* Pt9ZnSb2 (P4/mmm): r2SCAN meta-GGA unscreened Drude plasma energy 2.33 eV, lowest of the three principal unscreened plasma energies 1.99 eV, lowest volume plasmon energy Ep 22.29 eV, total solar absorptance of an opaque surface 42 %, visible light transmission (VLT) through a 10 nm film 10 %, hyperbolic bandwidth 0.00 eV